DFT results

1. Ga1 Hg8 Lu1 (space group R-3m), compare: mixture: LDA volume V calculated within the local density approximation (LDA) 21.33 Å3/atom, LDA formation energy -0.118 eV atom⁻¹
2. C1 O2 Ti2 (space group I-4m2), ultrathin sheet, 1-layer: MACE-MPA-0+D3(BJ) (machine-learned potential) cleavage energy 1.0 J/m^2